When trigonal WSi5C6 (P3m1) is calculated with MS-B86bl, the average volume per atom is 11 Å3/atom.
We ran r2SCAN+U on triclinic LiAg2MnCl6 (lithium silver manganese chloride) (P1) and found that its average volume per atom is 23 Å3/atom.